Simulation summary

DFT (r2SCAN) predicts that MnFeCrO4 in Imma has a unit cell volume (28 atoms) of 296.2 Å³.

DFT (r2SCAN) predicts that SrCaSc2O5 in Pnma has a unit cell volume of 470.5 Å³ and a number of formula units Z of 4.

rMS-RPBEl gives cubic antiperovskite Ca3SiO a unit cell volume (5 atoms) of 108.6 Å³.

DFT (r2SCAN) predicts that Sc2O3 in Pbcn has a unit cell volume (Z = 4) of 227.9 Å³.

HSE12 predicts that ScGa2Al2N5 in R3m has a unit cell volume (hexagonal axes) of 344.9 Å³, a number of formula units Z of 3 and a volume per atom of 11.50 Å³.

DFT (r2SCAN) predicts that Ga2BAs3 in P3m1 has a unit cell volume (Z = 1) of 118.3 Å³.

MACE-MPA-0 (machine-learned potential) gives HfCuPb in Pnma (remark: doubtful: it relaxed to a cell whose proportions differ from the given one's by over 8%) a unit cell volume of 238.0 Å³ and a number of atoms in the cell of 12.

PBE0 predicts that AlB2-type TbB2 has a unit cell volume (Z = 1) of 36.57 Å³.

DFT (r2SCAN) gives Li5Ni3Si4 in P-3m1 a unit cell volume (12 atoms) of 139.2 Å³.

rev-vdW-DF2 gives Cr3MnSe8 in R-3m a unit cell volume (hexagonal axes) of 738.8 Å³ and a number of formula units Z of 3.

DFT (PBEsol) gives GdAl2 in Fd-3m a unit cell volume of 480.3 Å³ and a number of atoms in the cell of 24.

PET-OMat-S (machine-learned potential) predicts that Rb4TeSSe4 in Cm has a unit cell volume of 729.6 Å³, a number of atoms in the cell of 20 and a volume per atom of 36.48 Å³.

DFT (PBE) gives MoGeSi in I4mm a unit cell volume (6 atoms) of 87.56 Å³.

DFT (r2SCAN) gives CsLuS2 in P-3m1 a unit cell volume of 112.2 Å³, a number of atoms in the cell of 4 and a volume per atom of 28.04 Å³.

r2SCAN+rVV10 gives Cu2BeSiTe4 in I-4 a unit cell volume of 396.0 Å³ and a number of atoms in the cell of 16.

EAM (force field) gives MoTa2W3 in P2/m a unit cell volume (6 atoms) of 98.65 Å³ and a volume per atom of 16.44 Å³.

MACE-MPA-0 (machine-learned potential) gives Ta4VCr5 in P4/mmm a unit cell volume (10 atoms) of 145.9 Å³.

HSEsol gives SrCu2As2 in I4/mmm a unit cell volume of 183.3 Å³ and a number of formula units Z of 2.

r2SCAN+D3(BJ) gives C6H12N2S4 in P-1 a unit cell volume of 247.9 Å³ and a number of formula units Z of 1.

DFT (r2SCAN) predicts that Na2BiFeO4 in P2/m has a unit cell volume (8 atoms) of 101.8 Å³ and a volume per atom of 12.72 Å³.

hybrid DFT (HSE06) gives Li2SrGeSe4 in I-42m a unit cell volume of 386.8 Å³ and a number of atoms in the cell of 16.

BEEF-vdW predicts that Ti2GaN in P63/mmc has a unit cell volume (Z = 2) of 105.2 Å³ and a volume per atom of 13.15 Å³.

r2SCAN+rVV10 predicts that CsSn5Cl11 in C2/m has a unit cell volume of 1005 Å³ and a number of atoms in the cell of 34.

r2SCAN+D4 predicts that C3H6O in P21/c has a unit cell volume of 331.8 Å³ and a number of atoms in the cell of 40.

DFT (PBE) predicts that Ta3V3Mn4Ge6 in P-62m has a unit cell volume of 231.4 Å³, a number of atoms in the cell of 16 and a volume per atom of 14.46 Å³.

r2SCANh predicts that Zn26InS27 in F-43m has a unit cell volume of 4309 Å³ and a number of formula units Z of 4.

r2SCAN+rVV10 gives CdSiO3 in P21/c a unit cell volume (Z = 12) of 754.8 Å³.

DFT (r2SCAN) predicts that Ir2Zn2Ga in P4/mbm has a unit cell volume (Z = 2) of 152.9 Å³.

r2SCAN+rVV10+SOC predicts that arsenopyrite-type FeAsSe has a unit cell volume of 186.4 Å³ and a number of atoms in the cell of 12.

r2SCAN+rVV10 predicts that Zr3Te2 in I4/mmm has a unit cell volume of 256.1 Å³ and a number of atoms in the cell of 10.

r2SCAN+rVV10 gives Cs2CeMg3Cl12 in R-3m a unit cell volume (hexagonal axes) of 1706 Å³ and a number of atoms in the cell of 54.

PET-OMAD-S (machine-learned potential) gives In4BNP4 in Cm a unit cell volume of 398.5 Å³ and a number of formula units Z of 2.